First-principles data

At the DFT-PBEsol level, ZnHg3STeSe2 in No. 38 shows a cell volume of 443.4 Å³ and a number of formula units Z of 2.
At the PET-OMAD-S (machine-learned potential) level, LaCsS2 in No. 166 shows a unit cell volume (hexagonal axes) of 377.1 Å³ and a number of atoms in the cell of 12.